Task: estimate the HSE06 result for ordered Cs0.5K0.5Se (Pmc2_1).
Answer: computed direct band gap 2.32 eV and computed band-gap energy (incl. SOC) 2.22 eV

Q: What does r2SCAN with HSE06 band edges give for a vacancy on the S sublattice (V_S) in AsGaSZn (R3m) (growth conditions most conducive to defect formation) (remark: further charges may be stable)?
A: The formation energy for E_F in the middle of the band gap is 1.69 eV.

Q: What does r2SCAN give for blödite-type Na2Zn(SO4)2·4H2O?
A: The one-dimensional r.m.s. amplitude of vibration of sodium atoms at 0 K is 0.069 Å, the one-dimensional r.m.s. amplitude of vibration of zinc atoms at 0 K is 0.047 Å, the one-dimensional r.m.s. amplitude of vibration of hydrogen atoms at 0 K is 0.137 Å, the one-dimensional r.m.s. amplitude of vibration of sulfur atoms at 0 K is 0.046 Å and the one-dimensional r.m.s. amplitude of vibration of oxygen atoms at 0 K is 0.068 Å.

Task: estimate the r2SCAN result for CsAtO3 (R3m).
Answer: m_e* (DOS) 0.83 m0, conduction-band effective DOS at room temperature 1.9e+19 cm⁻³, energy of the next conduction band above the lowest one 0.00 eV, m_h* 0.73 m0, DOS effective mass m*_DOS (holes) 0.71 m0 and valence-band effective DOS at room temperature 1.5e+19 cm⁻³

Q: What does r2SCAN+rVV10 give for Rb3Y3SnS8 (R-3m)?
A: The convex hull distance ΔE_hull is 21 meV/atom, the cohesive energy E_c is 4.74 eV/atom, the ρ is 3.54 g cm⁻³ and the formation energy E_f calculated with spin–orbit coupling (SOC) is -1.828 eV/atom.

Task: estimate the HSE06 result for Al3CoNi2PtRu (R3m) ((1+1) SL).
Answer: computed E_g 0.00 eV

Task: estimate the r2SCAN result for Ge2PdRhSr (P4/nmm).
Answer: electric field gradient V_zz at Pd -3.74 ×10²¹ V/m², Pd-site field-gradient asymmetry parameter 0.00, Pd quadrupolar coupling constant C_Q (absolute value) 59.7 MHz and position of the highest-frequency peak in the palladium NQR spectrum 17.9 MHz

Q: What does r2SCAN with HSE06 band edges give for O on Se's site in RuAsSe (P21) (site 2a at 0.16 0.37 0.57)?
A: The E_ZPL (hole capture, initial charge -1) is 1.28 eV, the relaxation energy for hole capture in charge state -1 is 0.31 eV, the mean phonon energy of the q → q + 1 hole-capture transition with q = -1 is 26 meV, the Huang–Rhys factor S (lower bound, hole capture, q = -1) is 11.8, the classical energy barrier for hole capture by multiphonon emission at charge -1 is 0.76 eV and the E_em (radiative h⁺ capture, initial charge -1) is 0.97 eV.